Crystal & Space group & Case & Functional & Remark & Result & experiment \\
\hline
MgAuInSe2 & P-3m1 & - & r2SCAN+rVV10 & - & formation enthalpy -0.81 eV/atom & - \\
HNiSe2 & Pmn21 & - & HSE06 hybrid DFT & - & calculated band-gap energy 0.00 eV & - \\
Rh7Mg4As6 & Im-3m, cubic & Mn_Mg defect, 1-in-8 replacement & optB88-vdW & - & electronic DOS in a window of about ±0.4 eV centered on the Fermi energy 0.377 states/eV per atom; spin polarization ratio near the Fermi energy -2.46 %; net magnetic moment of the simulation cell (spin only) 4.322 μB; largest atomic spin magnetic moment 4.171 μB & - \\
Sb(0001) on Ta2O5(100) (B-type pentoxide structure) & - & - & r2SCAN+rVV10 & this method failed a lab check: a work of adhesion's change between two substrates & work of separation W_sep 0.310 J/m^2; metal–substrate work of adhesion Wa (not exceeding 2σ_metal) 0.312 J/m^2 & - \\
BaAs2O6 & C2/c, monoclinic & at T = 600 K & r2SCAN meta-GGA & - & phonon frequency below which 50% of the heat is carried 64 cm^-1; phonon frequency below which 90% of the heat is carried 357 cm^-1 & - \\
Au2V & Cmcm, orthorhombic & -3% [100] uniaxial strain & HSE06 hybrid DFT & doubtful & electronic DOS in a window of about ±0.4 eV centered on the Fermi energy 0.317 states/eV per atom; largest atomic spin magnetic moment 2.505 μB; energy relative to the unstrained structure 7.710 meV per atom; axial stress under uniaxial loading (tensile positive) -5.307 GPa & - \\
Al3Ga2Sr2 & C2/m, monoclinic & - & r2SCAN meta-GGA & - & absorption cross section per unit volume of a small sphere in water from 400 to 700 nm 13 μm²/μm³; absorption cross section per unit volume of a small sphere in water from 700 to 1350 nm 5.7 μm²/μm³ & - \\
In2GeO2N2 & Imma & - & r2SCAN+rVV10 & - & volume 12.2 A^3/atom & - \\
SnZr3STe7 & P3m1 & -2.4% biaxial strain in the (0001) plane & HSE06 hybrid DFT & - & calculated band-gap energy 0.00 eV & - \\
Rb2O(111) with a Ba3Nb2O8(0001) overlayer, fit 2 & - & - & r2SCAN+rVV10 & - & work of separation W_sep 0.704 J/m^2; shortest interatomic distance across the interface 2.48 Å; dipole-induced potential shift at the interface 0.606 eV & - \\
palmierite-type Nb2Ba3O8 & R-3m, rhombohedral & n-type conduction & r2SCAN + SOC & - & thermopower at 300 K for a doping level of 1e+18 cm⁻³ -433 μV K⁻¹; thermopower at 300 K for a doping level of 1e+19 cm⁻³ -251 μV K⁻¹; thermopower at 300 K for a doping level of 1e+20 cm⁻³ -160 μV K⁻¹; thermopower at 300 K for a doping level of 1e+21 cm⁻³ -107 μV K⁻¹ & - \\
Zn3Mg2Se4Te & R3m, rhombohedral & -1.2% [1-100] uniaxial strain & SevenNet-l3i5 (machine-learned potential) & without LO-TO splitting & highest Γ-point phonon frequency 298 cm^-1 & - \\
Rb3TiF7 & P4/mbm & - & r2SCAN meta-GGA & - & shear modulus 13.6 GPa; E 35.4 GPa; Poisson's ratio (μ) 0.30; D_calc 3.74 g/cm³; incompressibility K 28.9 GPa; universal anisotropy index A^U 2.3 & Rb3TiF7 (phase not stated): density = 3.63 g/cm³ \\
Ti3Cu4/diamond(111) Schottky contact & - & - & r2SCAN meta-GGA & - & areal energy density of the interface 1.75 J/m^2 & - \\
CoPtSi & F-43m & - & r2SCAN meta-GGA & - & D_calc 11.47 g/cm³; mean nearest-neighbor separation 2.367 Å; a 5.467 Å; ⟨d⟩ from the Co site to its 4 NNs 2.367 Å & - \\
Bi2Ca2Ra2O & I4/mmm, tetragonal & - & r2SCAN+rVV10 & - & ab-plane hole mass 0.19 m0; hole mass parallel to the c-axis 2.1 m0 & - \\